First-principles data

At the r²SCAN with spin–orbit coupling level, half-Heusler ScPtSb [F-43m] shows a VB split-off energy of 0.65 eV, a valence-band spin-splitting energy of 0.00 meV, a SOC-induced conduction-band spin splitting of 15 meV and a CB spin-splitting coefficient α of 0.26 eV Å.
At the r²SCAN with spin–orbit coupling level, Cd2AuGaTe4 [I-42m] shows a VB split-off energy of 0.58 eV, a valence-band spin-splitting energy of 8 meV, a spin-splitting coefficient αVB of 0.35 eV Å, a SOC-induced conduction-band spin splitting of 6 meV and a CB spin-splitting coefficient α of 0.83 eV Å.